Ta2VF12 in P-1, triclinic; r²SCAN+U+rVV10; site-resolved magnetic moment (V) 2.25 Bohr magnetons
BaCu4O4 in P4/nbm, tetragonal; r2SCAN; site-resolved magnetic moment (O) 0.14 Bohr magnetons